Calculations on BaAu2GaGe [P4/nmm, #129] with r²SCAN yield a Fermi-level DOS projected onto Ba 5d orbitals (per eV per Ba atom) of 0.53, a Fermi-level DOS projected onto Au 5d orbitals (per eV per Au atom) of 0.11, a Fermi-level DOS projected onto Ga 4s orbitals (per eV per Ga atom) of 0.071, a Fermi-level DOS projected onto Ga 4p orbitals (per eV per Ga atom) of 0.81, a Fermi-level DOS projected onto Ge 4s orbitals (per eV per Ge atom) of 0.065 and a Fermi-level DOS projected onto Ge 4p orbitals (per eV per Ge atom) of 0.43.
Calculations on Rh3Zn2Ga [Cmmm, #65] with r²SCAN yield a Fermi-level DOS projected onto Rh 4d orbitals (per eV per Rh atom) of 0.48, a Fermi-level DOS projected onto Zn 3d orbitals (per eV per Zn atom) of 0.016, a Fermi-level DOS projected onto Ga 4s orbitals (per eV per Ga atom) of 0.028 and a Fermi-level DOS projected onto Ga 4p orbitals (per eV per Ga atom) of 0.15.
Calculations on Tl2Pd2US4 [C2/m, #12] with r²SCAN yield a Fermi-level DOS projected onto Tl 6s orbitals (per eV per Tl atom) of 0.012, a Fermi-level DOS projected onto Tl 6p orbitals (per eV per Tl atom) of 0.040, a Fermi-level DOS projected onto Pd 4d orbitals (per eV per Pd atom) of 0.33, a Fermi-level DOS projected onto U 6d orbitals (per eV per U atom) of 0.048, a Fermi-level DOS projected onto U 5f orbitals (per eV per U atom) of 0.28 and a Fermi-level DOS projected onto S 3p orbitals (per eV per S atom) of 0.15.
Calculations on Ti6Al7 [R-3m, #166] with r²SCAN yield a Fermi-level DOS projected onto Ti 3d orbitals (per eV per Ti atom) of 0.94 and a Fermi-level DOS projected onto Al 3p orbitals (per eV per Al atom) of 0.073.
Calculations on BaPtGe2 [Cmcm, #63] with r²SCAN yield a Fermi-level DOS projected onto Ba 5d orbitals (per eV per Ba atom) of 0.29, a Fermi-level DOS projected onto Pt 5d orbitals (per eV per Pt atom) of 0.23, a Fermi-level DOS projected onto Ge 4s orbitals (per eV per Ge atom) of 0.030 and a Fermi-level DOS projected onto Ge 4p orbitals (per eV per Ge atom) of 0.34.
Calculations on Ba2MgAu4Ga3 [P-4m2, #115] with r²SCAN yield a Fermi-level DOS projected onto Ba 5d orbitals (per eV per Ba atom) of 0.93, a Fermi-level DOS projected onto Au 5d orbitals (per eV per Au atom) of 0.12, a Fermi-level DOS projected onto Ga 4s orbitals (per eV per Ga atom) of 0.071 and a Fermi-level DOS projected onto Ga 4p orbitals (per eV per Ga atom) of 1.07.
With r²SCAN, we obtain for Zn12Sn [I4/mmm, #139] a Fermi-level DOS projected onto Zn 3d orbitals (per eV per Zn atom) of 0.006, a Fermi-level DOS projected onto Sn 5s orbitals (per eV per Sn atom) of 0.023 and a Fermi-level DOS projected onto Sn 5p orbitals (per eV per Sn atom) of 0.20.
With r²SCAN, we obtain for TaMo9 [P2_1/m, #11] a Fermi-level DOS projected onto Ta 5d orbitals (per eV per Ta atom) of 0.34 and a Fermi-level DOS projected onto Mo 4d orbitals (per eV per Mo atom) of 0.47.
Calculations on Ca3SbO6 [C2/m, #12] with r²SCAN yield a Fermi-level DOS projected onto Ca 3d orbitals (per eV per Ca atom) of 0.016, a Fermi-level DOS projected onto Sb 5s orbitals (per eV per Sb atom) of 0.00, a Fermi-level DOS projected onto Sb 5p orbitals (per eV per Sb atom) of 0.002 and a Fermi-level DOS projected onto O 2p orbitals (per eV per O atom) of 0.26.
With r²SCAN, we obtain for BaLaMg17 [R3m, #160] a Fermi-level DOS projected onto Ba 5d orbitals (per eV per Ba atom) of 1.33, a Fermi-level DOS projected onto La 5d orbitals (per eV per La atom) of 1.43 and a Fermi-level DOS projected onto La 4f orbitals (per eV per La atom) of 0.12.
With r²SCAN, we obtain for LaCr4C4 [I4/m, #87] a Fermi-level DOS projected onto La 5d orbitals (per eV per La atom) of 0.35, a Fermi-level DOS projected onto La 4f orbitals (per eV per La atom) of 0.071, a Fermi-level DOS projected onto Cr 3d orbitals (per eV per Cr atom) of 0.75 and a Fermi-level DOS projected onto C 2p orbitals (per eV per C atom) of 0.075.
Calculations on V5WRu4 [P4/mmm] with r²SCAN yield a Fermi-level DOS projected onto V 3d orbitals (per eV per V atom) of 1.18, a Fermi-level DOS projected onto W 5d orbitals (per eV per W atom) of 0.22 and a Fermi-level DOS projected onto Ru 4d orbitals (per eV per Ru atom) of 0.52.
With r²SCAN, we obtain for Y3Ni2Ir7 [R-3m, #166] a Fermi-level DOS projected onto Y 4d orbitals (per eV per Y atom) of 0.29, a Fermi-level DOS projected onto Ni 3d orbitals (per eV per Ni atom) of 0.87 and a Fermi-level DOS projected onto Ir 5d orbitals (per eV per Ir atom) of 0.96.
Calculations on LaZrCo10 [Pmmm, #47] with r²SCAN yield a Fermi-level DOS projected onto La 5d orbitals (per eV per La atom) of 0.36, a Fermi-level DOS projected onto La 4f orbitals (per eV per La atom) of 0.057, a Fermi-level DOS projected onto Zr 4d orbitals (per eV per Zr atom) of 0.55 and a Fermi-level DOS projected onto Co 3d orbitals (per eV per Co atom) of 0.66.
With r²SCAN, we obtain for Mn3CoAsP3 [Pm, #6] a Fermi-level DOS projected onto Mn 3d orbitals (per eV per Mn atom) of 0.39, a Fermi-level DOS projected onto Co 3d orbitals (per eV per Co atom) of 0.32, a Fermi-level DOS projected onto As 4s orbitals (per eV per As atom) of 0.010, a Fermi-level DOS projected onto As 4p orbitals (per eV per As atom) of 0.12 and a Fermi-level DOS projected onto P 3p orbitals (per eV per P atom) of 0.080.
Calculations on La3YIn2 [Pmc2_1, #26] with r²SCAN yield a Fermi-level DOS projected onto La 5d orbitals (per eV per La atom) of 0.95, a Fermi-level DOS projected onto La 4f orbitals (per eV per La atom) of 0.11, a Fermi-level DOS projected onto Y 4d orbitals (per eV per Y atom) of 1.01, a Fermi-level DOS projected onto In 5s orbitals (per eV per In atom) of 0.024 and a Fermi-level DOS projected onto In 5p orbitals (per eV per In atom) of 0.42.